DFT results

[DFT-r2SCAN] Bi2InSe4I (space group R3m): formation energy per atom = -0.51 eV per atom